First-principles data

CaCdGe (space group P-62m) / rev-vdW-DF2 / total magnetic moment per atom: 0.00 μB/atom
monoclinic InTaO₄(11-1) grown on monoclinic SrSiO₃(10-1) / r²SCAN+rVV10 / W_sep: 1.18 J m-2 / d_min (film–substrate): 1.99 Å / interfacial dipole: 0.98 eV
Bi2MnRuO8 (space group Cmmm), at 300 K / r²SCAN+U / cubic anharmonic force as a percentage of the harmonic force at classical thermal displacements: 16 / percent of heat-carrying phonon scattering due to four-phonon processes: 5 / percentage contribution of tunneling to thermal conductivity: 5
C₁₂H₁₀Br₄ (space group P-1) / r²SCAN+rVV10 / carbon 2p occupation number per atom: 3.1 / hydrogen 1s occupation number per atom: 0.7 / centroid of the occupied H 1s PDOS (E_VBM = 0): -5.25 eV / bromine 4p occupation number per atom: 5.1 / centroid of the occupied Br 4p PDOS (E_VBM = 0): -1.88 eV